Calculated properties

According to DFT (r2SCAN), Fe₈Co in I4/mmm has a Fe 3d PDOS at EF (states/eV/Fe atom) of 0.68 and a Co 3d PDOS at EF (states/eV/Co atom) of 0.29. At the r²SCAN+U level, La₂ZnVO₆ in P2₁/c shows a total magnetic moment per atom of 0.0 μB per atom. According to DFT (r2SCAN), Sc₂Cu₂Ga in Immm has a plasma energy of 4.05 eV, a √⟨v_F²⟩ of 3.89 ×10⁵ m/s, a ρλ of 12.6 ×10⁻¹⁶ Ω m², a smallest intraband plasma frequency of 3.75 eV, an ωp,max of 4.33 eV and a resistivity × MFP along the best axis of 11.1 ×10⁻¹⁶ Ω m². At the r²SCAN+U shifted to the HSE06 gap level, CrRhSbO₆ in P4₂nm shows a n∞ of 3.14, an electronic contribution to the dielectric constant of 9.83, a real part of the complex refractive index at 589 nm of 2.04, a double refraction at long wavelengths of 0.102, a birefringence Δn at 589 nm of 0.028 and a photon energy hν at the 1 per micron onset of direct absorption of 1.38 eV. According to DFT (LDA), scheelite-type CaMoO4 in I41/a (remark: the highest polar mode's) has a TO phonon frequency at Γ of 800 1/cm. At the DFT (r2SCAN) level, BaSn2 in Fd-3m shows a plasma energy of 4.09 eV, a √⟨v_F²⟩ of 7.69 ×10⁵ m/s and a ρλ of 25.4 ×10⁻¹⁶ Ω m². At the r²SCAN+U level, an AgMgNiF₆(010) slab in C2/c (top layer Mg, then 2 F and NiF₂, from the bulk band edges) shows an E_vac − E_VBM of 6.8 eV. According to hybrid DFT (HSE06), BaSrCoN2 in C2/m has a calculated smallest valence-to-conduction band separation at the same k-point of 1.57 eV. At the DFT (r2SCAN) level, a Rh₂ZnGa(111) slab in Fm3̄m shows a surface energy σ of 2.2 J/m2. At the optPBE-vdW level, SnSeTe in P1 shows a density of states within about 0.4 eV of the Fermi energy of 0.509 states/eV per atom. According to PBEsol+DMFT, Hf₂Zr₂VMoNi₂ in I4mm has a largest lasting magnetic moment of any d shell in the paramagnetic regime of 1.923 μB and a largest instantaneous d-electron local moment of 2.527 μB. At the DFT (r2SCAN) level, NaBC in P63/mmc shows a density ρ of 2.66 g/cm3 and a decomposition energy (negative if stable) of 34 meV per atom. According to EAM (force field), Pd₄PtAg₄ in I4/mmm has an elastic stiffness coefficient c44 of 64.73 GPa, a maximum phonon frequency at Γ (simulation cell) of 177.9 1/cm, an energy of mixing ΔE_mix (reference states: Pd₅Ag₄ and Pt₅Ag₄, both in space group I4/mmm) of 7.092 meV per atom, a Poisson's ratio (Voigt–Reuss–Hill average) of 0.370, a polycrystalline longitudinal sound velocity of 4.055 km s⁻¹ and a transverse elastic wave velocity in the polycrystal of 1.843 km s⁻¹. At the r²SCAN with HSE06 band edges level, the point defect Fe_Sn in Ba₂TiSnO₆ in Fm3̄m (in the growth that favours it most) (remark: further charges may be stable) shows a charge-state -2 formation energy (EF at the VB maximum) of 5.27 eV. At the PBEsol+DMFT at 600 K, paramagnetic level, LaCoO₃ in Pnma (double counting: following, kelvin: 600) shows a paramagnetic DFT+DMFT gap of 2.0 eV, a largest long-time local moment (z component, paramagnetic DMFT) of 3.60 μB and a largest DMFT instantaneous local moment m_inst along the spin quantisation axis of 3.67 μB. Experimentally, LaCoO3 (R-3c) has a band gap of 0.3 eV. At the DFT (r2SCAN) level, Ba2RhSbO6 in Fm-3m shows an imaginary part of the dielectric constant due to interband transitions at 3 eV of 2.8 and an imaginary part of the dielectric constant due to interband transitions at 5 eV of 4.2. According to r²SCAN+rVV10 with HSE06 band edges, an IrGe (001) (Pnma) contact on BeSe (110) (F4̄3m), fit 2 (remark: this method failed a lab check: a barrier's change between two metals on one substrate) has an electron injection barrier of 2.01 eV and a hole injection barrier of 1.32 eV. According to r²SCAN+U, NiVF₆ in P1̄ has an EFG tensor eigenvalue Vzz for Ni of -1.72 ×10²¹ V/m², a (Vxx − Vyy)/Vzz at the Ni site of 0.37, a magnitude of CQ(Ni) of 6.73 MHz, a highest Ni NQR frequency of 3.44 MHz, an EFG tensor eigenvalue Vzz for V of 11.0 ×10²¹ V/m² and a (Vxx − Vyy)/Vzz at the V site of 0.08. At the DFT (r2SCAN) level, V₂FeRu₃ in P4/mmm shows a rigidity modulus of 110 GPa, an E-modulus of 286 GPa, a Poisson's ratio ν of 0.31, a density ρ of 9.57 g/cm3, a K of 247 GPa and a universal anisotropy index A^U of 0.04. According to r²SCAN + spin-orbit coupling, electrons in MgNb2O6 in Pbcn (remark: The electrons are so heavy that they may hop rather than move in bands, which the calculation assumes) has a thermopower at 900 K for a doping level of 1e+18 cm⁻³ of -867 μV K⁻¹, a thermopower at 900 K for a doping level of 1e+19 cm⁻³ of -668 μV K⁻¹, a thermopower at 900 K for a doping level of 1e+20 cm⁻³ of -470 μV K⁻¹ and a thermopower at 900 K for a doping level of 1e+21 cm⁻³ of -272 μV K⁻¹. According to r²SCAN+rVV10, K₃AgMgCl₆ in R3̄m has an average electron effective mass of 0.47 m0. At the TPSS level, Ba2YS3 in P-3m1 shows a density of states within about 0.2 eV of the Fermi energy of 0.297 states/eV per atom. At the r²SCAN+rVV10 level, the Ir (001)/Ta₂O₅ (100) (B-type pentoxide type) interface shows an equilibrium interfacial distance d0 of 1.66 angstrom. According to DFT (r2SCAN), a random solid solution of (Ba₀.₃₅Ca₀.₆₅)₂CuO₃ in Immm has an atomic volume of 14 Å3/atom. At the r²SCAN+rVV10 level, C₇H₅CuN₆S in P2₁/c shows an EFG tensor eigenvalue Vzz for Cu of 6.21 ×10²¹ V/m², a (Vxx − Vyy)/Vzz at the Cu site of 0.37, a magnitude of CQ(Cu) of 33.1 MHz, a highest Cu NQR frequency of 16.9 MHz, an EFG tensor eigenvalue Vzz for S of 21.2 ×10²¹ V/m² and a (Vxx − Vyy)/Vzz at the S site of 0.21. At the r²SCAN + spin-orbit coupling level, electrons in Ba2MgBi2 in Ibam (remark: The undoped crystal's own electrons and holes change the coefficient by 10 μV/K or more up to 10¹⁸ per cm³ at 600 K and up to 10¹⁹ at 900 K, and the second set's often at heavier doping and lower temperature too. Those values hang on the gap, and on giving electrons and holes the same relaxation time. r2SCAN usually makes a gap too narrow. HSE06 gives these bands a gap of 0.51 eV) shows a (PF/τ)_max (300 K) of 8.2 ×10¹⁰ W/(m K² s), a (PF/τ)_max (600 K) of 25 ×10¹⁰ W/(m K² s) and a (PF/τ)_max (900 K) of 44 ×10¹⁰ W/(m K² s). At the DFT (r2SCAN) level, a FeNb₂O₆(001) slab in C2/m (6.0 Å film) shows a total magnetic moment per atom of 0.4 μB per atom. According to DFT (r2SCAN), Sc₄AsTe₂S in P2/m has an imaginary part of the dielectric constant due to interband transitions at 0.5 eV of 42, an imaginary part of the dielectric constant due to interband transitions at 0.75 eV of 12, an imaginary part of the dielectric constant due to interband transitions at 1 eV of 5.7, an imaginary part of the dielectric constant due to interband transitions at 1.25 eV of 6.1, an imaginary part of the dielectric constant due to interband transitions at 1.5 eV of 11 and an imaginary part of the dielectric constant due to interband transitions at 2 eV of 9.4. According to r²SCAN+rVV10, FrRb₂Ag₃As₂ in R3̄m has a calculated energy gap of 1.4 eV. At the HSE06 with r²SCAN's spin-orbit shift level, WSeS/PtSe₂ bilayer shows a calculated bandgap of PtSe₂ of 1.741 eV and a calculated bandgap of WSeS of 1.904 eV. According to MVS, CaCd in Fd3̄m has a density of states within about 0.2 eV of the Fermi energy of 0.128 states/eV per atom. At the DFT (r2SCAN) level, monoclinic CuF₂ in P2₁/c shows a second-order elastic constant C11 of 110 GPa, a second-order elastic constant C12 of 66.7 GPa, a second-order elastic constant C13 of 73.9 GPa, a second-order elastic constant C22 of 108 GPa, a second-order elastic constant C23 of 81.6 GPa and a second-order elastic constant C33 of 127 GPa.